First-principles data

| Formula | Symmetry | Case | measured | Functional | Remark | Result |
|---|---|---|---|---|---|---|
| CoPd5P | P4/mmm | - | - | r²SCAN | - | Co 3d PDOS at E$_{F}$ (states/eV/Co atom) 0.27; Pd 4d PDOS at E$_{F}$ (states/eV/Pd atom) 0.17; P 3p PDOS at E$_{F}$ (states/eV/P atom) 0.30 |
| Ba2VN3 | Cmcm | - | - | r²SCAN | - | mean net atomic charge of Ba from Bader analysis 1.41 e; mean net atomic charge of V from Bader analysis 1.90 e; mean net atomic charge of N from Bader analysis -1.58 e |
| BaCaSi | P-62m | - | - | r²SCAN | - | real part of the dielectric function at 633 nm 8.9; Im(ε) at 633 nm 18 |
| hexagonal Ga$_{6}$HfSc$_{2}$ | P6/mmm | - | - | r²SCAN | - | interband part of Im ε(ω) at a photon energy of 0.5 eV 34; interband part of Im ε(ω) at a photon energy of 0.75 eV 32; interband part of Im ε(ω) at a photon energy of 1 eV 31; interband part of Im ε(ω) at a photon energy of 1.25 eV 28; interband part of Im ε(ω) at a photon energy of 1.5 eV 26; interband part of Im ε(ω) at a photon energy of 2 eV 20 |
| Al$_{0.75}$Fe$_{0.25}$Pt$_{3}$ | Pm$\bar{3}$m | random solid solution | - | r²SCAN | - | E$_{mix}$ 1.8 meV per atom; interaction parameter Ω 0.037 eV per shared site; density 17.49 g/cm^3; excess volume relative to Vegard's law 0.1 % |
| tetragonal As$_{4}$BeSi$_{2}$Zn | I$\bar{4}$ | hydrogen at an interstitial site, growth conditions giving the lowest defect formation energy | - | r²SCAN with HSE06 band edges | - | defect formation energy of the +1 charge state for E$_{F}$ at the valence band edge 1.23 eV; defect formation energy of the 0 charge state for E$_{F}$ at the valence band edge 2.71 eV; defect formation energy of the -1 charge state for E$_{F}$ at the valence band edge 2.87 eV |
| antiperovskite CCo$_{3}$Mg | - | (100) facet, MgCo-terminated, with Co$_{2}$C beneath | - | r²SCAN | - | work function Φ 4.41 eV |
| tetragonal Al$_{3}$Co$_{2}$Mn | P4/mmm | - | - | r²SCAN | - | G 107 GPa; modulus of elasticity 252 GPa; Poisson ratio 0.18; density 5.84 g/cm^3; inverse volume compressibility 130 GPa; universal elastic anisotropy index 0.76 |
| rhombohedral B$_{2}$MgO$_{6}$Zr | R$\bar{3}$ | - | - | DD-RSH-CAM with spin-orbit coupling | - | computed E$_{g}$ 8.02 eV |
| Tl3SbSe3 | P213 | - | - | r²SCAN+rVV10 | - | B/G 2.34; longitudinal sound velocity v$_{L}$ 2.24 km/s; v$_{t}$ 1.17 km/s; average speed of sound 1.31 km/s; θ$_{Debye}$ 125 K; κ$_{L}$,min 0.26 W m-1 K-1 |
| rhombohedral GeHf$_{2}$Mn$_{3}$ | R$\bar{3}$m | - | - | r²SCAN | - | average QTAIM atomic volume of Hf 15.5 Å³; average QTAIM atomic volume of Mn 14.9 Å³; average QTAIM atomic volume of Ge 18.6 Å³ |
| rhombohedral BMg$_{2}$Ni$_{3}$ | R$\bar{3}$m | neutral nickel antisite on the magnesium site, supercell size: 24 atoms | - | r²SCAN-L | - | D(E) averaged from about 0.4 eV below to about 0.4 eV above E$_{F}$ 0.590 states/eV per atom |
| orthorhombic CuIr$_{5}$Ti$_{6}$ | Cmmm | - | - | r²SCAN | - | plasma energy ħω_p 4.14 eV; Fermi-surface rms average of v$_{F}$ 3.54 ×10⁵ m/s; product of electrical resistivity ρ and carrier mean free path λ 11.2 ×10⁻¹⁶ Ω m²; smallest intraband plasma frequency 3.64 eV; plasma frequency along the direction where it is highest 4.96 eV; product of resistivity and electron mean free path along the most favourable axis 8.45 ×10⁻¹⁶ Ω m² |
| monoclinic Br$_{4}$LiY | P2/m | - | - | PET-OMAD-S+D3(BJ) (machine-learned potential) | - | lowest zone-centre optic mode frequency (negative when imaginary) 51.74 cm⁻¹ |
| orthorhombic AlMg$_{5}$Zn$_{6}$ | Immm | - | - | r²SCAN | - | DOS at the Fermi level 0.29 per eV per atom |
| C4H10N4Si | P21 | - | - | r²SCAN+rVV10 | - | 46 component of the elastic stiffness tensor in Voigt notation 0.0 GPa |
| BAs (110) covered by PdTe$_{2}$ | - | - | - | r²SCAN | - | interfacial energy 1.14 J m-2 |
| amorphous 69SiO$_{2}$·31MgO | - | - | - | r²SCAN+rVV10 | a learned potential made the glass; this method failed its lab check; its conductivities tend to be low | κ at 300 K in the Allen-Feldman model 0.956 W m-1 K-1; thermal diffusivity a (T = 300 K) 0.487 mm²/s |
| trigonal Br$_{6}$GeRbSb | P312 | neutral interstitial rubidium, supercell size: 27 atoms | - | GGA-PBEsol | - | total magnetic moment per cell 1 Bohr magnetons |
| Ga1.917Gd0.083O3 | C2/m | random alloy | - | HSE06 | - | computed E$_{g}$ 4.13 eV |
| orthorhombic Ca$_{3}$PSb | Pmmn | - | - | r²SCAN+rVV10 shifted to the HSE06 gap | - | computed onset–gap separation (E$_{onset}$ − E$_{gap}$) 0.35 eV; direct optical absorption onset E$_{onset}$ at 10 μm⁻¹ 2.17 eV; direct optical absorption coefficient α at λ = 589 nm 5.3 per μm; ideal solar cell efficiency for a 0.5 μm thick absorber with direct absorption only 21.4 % |
| orthorhombic In$_{11}$Ni$_{6}$Y$_{5}$ | Cmmm | - | - | r²SCAN | - | DOS at the Fermi level 0.41 per eV per atom |
| tetragonal In$_{3}$Ni$_{12}$Ta | P4/mmm | - | - | r²SCAN | - | plasma energy ħω_p 2.54 eV; Fermi-surface rms average of v$_{F}$ 2.42 ×10⁵ m/s; product of electrical resistivity ρ and carrier mean free path λ 22.7 ×10⁻¹⁶ Ω m²; smallest intraband plasma frequency 1.81 eV; plasma frequency along the direction where it is highest 2.83 eV; product of resistivity and electron mean free path along the most favourable axis 18.0 ×10⁻¹⁶ Ω m² |
| orthorhombic Al$_{4}$GaP$_{5}$ | Imm2 | gallium-site vacancy, growth conditions giving the lowest defect formation energy | - | r²SCAN with HSE06 band edges | further charges may be stable | defect formation energy of the -3 charge state for E$_{F}$ at the valence band edge 8.06 eV |
| orthorhombic C$_{7}$Nb$_{2}$Sc$_{5}$ | Cmmm | - | - | GGA-PBEsol | - | G 80 GPa; modulus of elasticity 205 GPa |
| rhombohedral C$_{3}$SiTi$_{8}$ | R$\bar{3}$m | - | - | AM05 | - | D(E) averaged from about 0.4 eV below to about 0.4 eV above E$_{F}$ 0.722 states/eV per atom |
| monoclinic InSbO$_{4}$ (indium antimonate) | P2$_{1}$/c | - | - | r²SCAN | - | minimum antimony–oxygen bond distance d$_{min}$ 1.95 Å; minimum indium–oxygen bond distance d$_{min}$ 2.13 Å |
| monoclinic CaGeO$_{5}$Si | C2/c | - | - | r²SCAN | - | root-mean-square displacement of silicon atoms along a at 298 K 0.056 Å; Si rms displacement from equilibrium along b, ⟨u_b²⟩^(1/2), at 298 K 0.054 Å; 298 K rms displacement ⟨u_c²⟩^(1/2) of silicon atoms 0.059 Å; root-mean-square displacement of oxygen atoms along a at 298 K 0.075 Å; O rms displacement from equilibrium along b, ⟨u_b²⟩^(1/2), at 298 K 0.069 Å; 298 K rms displacement ⟨u_c²⟩^(1/2) of oxygen atoms 0.076 Å |
| triclinic C$_{8}$H$_{12}$FNO$_{4}$S | P$\bar{1}$ | - | - | r²SCAN+rVV10 | - | compression modulus 14 GPa |
| alpha-LiAlO2 | R-3m | - | LiAlO2 (phase not stated): refractive index 1.606 (at 589 nm, along c) | HSE06 | - | optical dielectric constant 2.90; index of refraction 1.70; optical anisotropy Δn 0.051; sub-gap reflectivity R 0.068; electronic polarizability 2.96 Å³ per formula unit |
| RhAs3 | Im-3 | holes | - | HSE06+SOC | - | maximum S²σ/τ at 300 K 0.65 ×10¹⁰ W/(m K² s); maximum S²σ/τ at 600 K 2.5 ×10¹⁰ W/(m K² s); maximum S²σ/τ at 900 K 5.0 ×10¹⁰ W/(m K² s) |
| orthorhombic Br$_{5}$FrTl$_{4}$ | Immm | - | - | r²SCAN+rVV10 | - | valence-band separation E$_{v1}$ − E$_{v2}$ 0.21 eV |